Simulation summary

1. Cu3V4O12 (Cm): r2SCAN+U energy above the convex hull 51 meV/atom, Fermi-level density of states 0.17 per eV per atom, unenhanced Sommerfeld coefficient γ 7.4 mJ/(mol K²), ρ_calc 5.16 g/cc
2. Sr4RhBi (C2/c): r2SCAN energy above the convex hull 53 meV/atom, E_coh 3.02 eV/atom, Fermi-level density of states 0.38 per eV per atom, unenhanced Sommerfeld coefficient γ 5.40 mJ/(mol K²), ρ_calc 4.93 g/cc, formation energy E_f calculated with spin–orbit coupling (SOC) -0.530 eV/atom
3. Ca₅ClCr₃O₁₂ (P6₃, #173): r2SCAN+U vibrational contribution to the entropy at 50 K 36 J/(mol K), vibrational contribution to the entropy at 100 K 126 J/(mol K), vibrational contribution to the entropy at 200 K 313 J/(mol K), vibrational contribution to the entropy at 298 K 462 J/(mol K), vibrational contribution to the entropy at 600 K 777 J/(mol K), vibrational contribution to the entropy at 1000 K 1031 J/(mol K)
4. AlC₂GeTi₄ (P-6m2, #187): PBEsol+DMFT Sommerfeld constant 7.576 mJ/(mol K²)
5. Ca₂Cu₃Ga₄Si (P-4m2, #115): r2SCAN energy above the convex hull 59 meV/atom, E_coh 3.54 eV/atom, Fermi-level density of states 0.35 per eV per atom, unenhanced Sommerfeld coefficient γ 8.2 mJ/(mol K²), ρ_calc 5.50 g/cc
6. Ti3FeCoIr (I4/mmm): PBEsol+DMFT Sommerfeld constant 34.836 mJ/(mol K²)
7. Ho₃N₂ (P-3m1, #164), element: Ho: a learned potential, harmonic, on a structure that the potential relaxed and DFT didn't upper edge divided by lower edge of the lowest-frequency gap in the phonon spectrum computed with a machine-learning force field (1 without a gap) 1.6, vibrational zero-point energy calculated with a machine learning force field 43.9 meV/atom, MLIP vibrational entropy S_vib at 298 K 142.0 J/(mol K), Ho phonon band center (MLIP) 127 cm-1, √⟨u²⟩ per Cartesian direction for Ho at T = 298 K (machine-learned force field) 0.066 Å
8. Si₁₁B₂₆C₅₄N₉ glass (2.165 g/cm3): r2SCAN+rVV10 (remark: a learned potential made the glass) vibrational contribution to the entropy at 300 K 0.980 k_B per atom, energy of zero-point motion 134 meV/atom